Be₂GeSiP₄ (I-4, #82), at 600 K by r2SCAN => third- to second-order force ratio F_3/F_2 in percent at classical thermal displacements 20, four-phonon share of heat-carrying phonon scattering in per cent 10, coherences' conductivity κ_C as a percentage of total lattice thermal conductivity 0.00
Ho3Cu3Sb4 (I-43d), at 600 K by r2SCAN => third- to second-order force ratio F_3/F_2 in percent at classical thermal displacements 25, four-phonon share of heat-carrying phonon scattering in per cent 8, coherences' conductivity κ_C as a percentage of total lattice thermal conductivity 18
CuScZrS4 (Imma), at 600 K by r2SCAN => third- to second-order force ratio F_3/F_2 in percent at classical thermal displacements 28, four-phonon share of heat-carrying phonon scattering in per cent 14, coherences' conductivity κ_C as a percentage of total lattice thermal conductivity 12
Mn₂P₂S₇ (C2, #5), at 300 K by r2SCAN => third- to second-order force ratio F_3/F_2 in percent at classical thermal displacements 17, four-phonon share of heat-carrying phonon scattering in per cent 15, coherences' conductivity κ_C as a percentage of total lattice thermal conductivity 5
CaRu₂O₆ (P-31m, #162), at 300 K by r2SCAN => third- to second-order force ratio F_3/F_2 in percent at classical thermal displacements 16, four-phonon share of heat-carrying phonon scattering in per cent 5, coherences' conductivity κ_C as a percentage of total lattice thermal conductivity 3
cubic cadmium peroxide, at 300 K by r2SCAN => third- to second-order force ratio F_3/F_2 in percent at classical thermal displacements 21, four-phonon share of heat-carrying phonon scattering in per cent 7, coherences' conductivity κ_C as a percentage of total lattice thermal conductivity 3
WMoTe₄ (P-6m2, #187), at 600 K by r2SCAN+rVV10 => third- to second-order force ratio F_3/F_2 in percent at classical thermal displacements 19, four-phonon share of heat-carrying phonon scattering in per cent 7, coherences' conductivity κ_C as a percentage of total lattice thermal conductivity 0.00
Nb₄SiTe₄ (Pbam, #55), at 300 K by r2SCAN+rVV10 => third- to second-order force ratio F_3/F_2 in percent at classical thermal displacements 15, four-phonon share of heat-carrying phonon scattering in per cent 4, coherences' conductivity κ_C as a percentage of total lattice thermal conductivity 1
KPO2NH (R-3), at 300 K by r2SCAN => third- to second-order force ratio F_3/F_2 in percent at classical thermal displacements 15
CaMnP₄O₁₂ (C2/c, #15), at 300 K by r2SCAN+U => third- to second-order force ratio F_3/F_2 in percent at classical thermal displacements 13, four-phonon share of heat-carrying phonon scattering in per cent 33
Ag₂ZnSnTe₂S₂ (Fmm2, #42), at 300 K by r2SCAN+rVV10 => third- to second-order force ratio F_3/F_2 in percent at classical thermal displacements 24, four-phonon share of heat-carrying phonon scattering in per cent 31, coherences' conductivity κ_C as a percentage of total lattice thermal conductivity 10
Sr₂MgP₂ (Cmc2₁, #36), at 300 K by r2SCAN+rVV10 => third- to second-order force ratio F_3/F_2 in percent at classical thermal displacements 16, four-phonon share of heat-carrying phonon scattering in per cent 4, coherences' conductivity κ_C as a percentage of total lattice thermal conductivity 4
Ca4Se3S (P4/mmm), at 300 K by r2SCAN+rVV10 => third- to second-order force ratio F_3/F_2 in percent at classical thermal displacements 17, four-phonon share of heat-carrying phonon scattering in per cent 10, coherences' conductivity κ_C as a percentage of total lattice thermal conductivity 1
LiAlSe₂ (lithium aluminum selenide) (Pna2₁, #33), at 600 K by r2SCAN => third- to second-order force ratio F_3/F_2 in percent at classical thermal displacements 29, four-phonon share of heat-carrying phonon scattering in per cent 20, coherences' conductivity κ_C as a percentage of total lattice thermal conductivity 4
BaMg₃(P₂O₇)₂ (P2₁/c, #14), at 600 K by r2SCAN => third- to second-order force ratio F_3/F_2 in percent at classical thermal displacements 19, four-phonon share of heat-carrying phonon scattering in per cent 11, coherences' conductivity κ_C as a percentage of total lattice thermal conductivity 36
CaMn₃Cl₈ (R-3m, #166), at 300 K by r2SCAN+U+rVV10 => third- to second-order force ratio F_3/F_2 in percent at classical thermal displacements 22, four-phonon share of heat-carrying phonon scattering in per cent 13, coherences' conductivity κ_C as a percentage of total lattice thermal conductivity 12
MgZrPt₂Sb₂ (I-42d, #122), at 300 K by r2SCAN => third- to second-order force ratio F_3/F_2 in percent at classical thermal displacements 15, four-phonon share of heat-carrying phonon scattering in per cent 4, coherences' conductivity κ_C as a percentage of total lattice thermal conductivity 2
ZnNiP₄O₁₂ (C2/c, #15), at 300 K by r2SCAN+U => third- to second-order force ratio F_3/F_2 in percent at classical thermal displacements 13
π-erbium orthoborate, at 300 K by r2SCAN => third- to second-order force ratio F_3/F_2 in percent at classical thermal displacements 12, four-phonon share of heat-carrying phonon scattering in per cent 7, coherences' conductivity κ_C as a percentage of total lattice thermal conductivity 7
La₂TiVO₆ (P2₁/c, #14), at 300 K by r2SCAN+U => third- to second-order force ratio F_3/F_2 in percent at classical thermal displacements 15, four-phonon share of heat-carrying phonon scattering in per cent 4, coherences' conductivity κ_C as a percentage of total lattice thermal conductivity 9
palladium cobaltate delafossite, at 300 K by r2SCAN+U => third- to second-order force ratio F_3/F_2 in percent at classical thermal displacements 12, four-phonon share of heat-carrying phonon scattering in per cent 8, coherences' conductivity κ_C as a percentage of total lattice thermal conductivity 0.00
NdB3O6 (C2/c), at 600 K by r2SCAN => third- to second-order force ratio F_3/F_2 in percent at classical thermal displacements 17, four-phonon share of heat-carrying phonon scattering in per cent 17, coherences' conductivity κ_C as a percentage of total lattice thermal conductivity 20
La2(CN2)NCl (Cmmm), at 300 K by r2SCAN => third- to second-order force ratio F_3/F_2 in percent at classical thermal displacements 15, four-phonon share of heat-carrying phonon scattering in per cent 15, coherences' conductivity κ_C as a percentage of total lattice thermal conductivity 5
Mn₃OF₅ (C2/m, #12), at 300 K by r2SCAN+U => third- to second-order force ratio F_3/F_2 in percent at classical thermal displacements 21, four-phonon share of heat-carrying phonon scattering in per cent 10, coherences' conductivity κ_C as a percentage of total lattice thermal conductivity 14